r2SCAN+rVV10 shifted to the HSE06 gap gives C<sub>22</sub>H<sub>40</sub>N<sub>4</sub> (space group #2) a refractive index at 589 nm (at 21° from b) of 1.58, a refractive index at 589 nm (at 53° from a) of 1.71 and a refractive index at 589 nm (at 44° from c) of 2.17.
r2SCAN+rVV10 gives Ba2SrS3 (space group P-3m1) (at 300 K) a median free path (heat carriers) of 57 nm, a median speed (heat carriers) of 2.2 km/s and a median lifetime (heat carriers) of 24 ps.